First-principles data

When tetragonal Cr2TaO6 (P42/mnm) is calculated with r2SCAN+U, the net magnetic moment is 0.6 μB/atom.
When tetragonal RbAuF4 (P42/m) is calculated with PBE0, the net magnetic moment is 0.0 μB/atom.
We ran GGA-PBEsol on tetragonal In2AlN3 (I-4m2) and found that its hole mass (harmonic mean over directions) is 0.182 m_e, its shear modulus (Hill average) is 68.21 GPa, its Young's modulus (Hill average) is 178.6 GPa, its elastic constant C11 is 272.8 GPa and its elastic constant C12 is 64.50 GPa.
When trigonal LaMg3P3 (P-31m) is calculated with HSE, the theoretical least direct gap is 1.92 eV.